We ran DFT (r2SCAN) on the (103) surface of Mg2NiF6 (P42/mnm) and found that its surface energy per unit area is 0.89 J m-2.
We ran DFT (r2SCAN) on a (100) slab of Ca8N5 (F-43m, #216) and found that its surface energy per unit area is 0.60 J m-2.
When the (321) surface of A15 V3Si (Pm-3n) is calculated with DFT (r2SCAN), the surface energy per unit area is 2.63 J m-2.
When a (100) slab of Y3MgN (Pm-3m, #221) is calculated with DFT (r2SCAN), the surface energy per unit area is 1.03 J m-2.
When the (21-1) surface of HfZr4N (C2/c) is calculated with DFT (r2SCAN), the surface energy per unit area is 2.01 J m-2.
When the (010) surface of Ba2SrIr2O9 (Cm) is calculated with DFT (r2SCAN), the surface energy per unit area is 0.67 J m-2.
When a (010) slab of Tb3Ru2Ge3 (Cmcm, #63) (terminated by 2 Tb over 2 Ge) is calculated with DFT (r2SCAN), the surface energy per unit area is 1.00 J m-2.
When a (31-4) slab of Na4ZnO3 (Cc, #9) is calculated with DFT (r2SCAN) (remark: may be polar), the surface energy per unit area is 0.65 J m-2.
When a (001) slab of ZrNiSi2 (Cmcm, #63) (7.6-Å-thick slab) is calculated with DFT (PBEsol), the surface energy per unit area is 1.72 J m-2.
When a (11-20) slab of In2Al2AsSb3 (P3m1, #156) (11.0-Å-thick slab) is calculated with MACE-MPA-0 (machine-learned potential), the surface energy per unit area is 0.41 J m-2.
When a (011) slab of Dy2Ni2Cu (Immm, #71) (non-spin-polarized) is calculated with DFT (r2SCAN), the surface energy per unit area is 1.38 J m-2.
When a (0001) slab of Sc3AgGa2 (P-3m1, #164) is calculated with DFT (r2SCAN), the surface energy per unit area is 1.34 J m-2.